DFT results

[r²SCAN+U+rVV10] ClFeO7Te3 [No. 14]: energy of formation = -1.24 eV/atom
[r²SCAN with HSE06 band edges] MgAs4 [P41212], Sn on As's site, site 8b at 0.07 0.68 0.8, in the growth that favours it most: formation energy with Fermi level at valence band top (charge +1) = 1.35 eV, formation energy with Fermi level at valence band top (charge 0) = 1.02 eV, formation energy with Fermi level at valence band top (charge -1) = 1.35 eV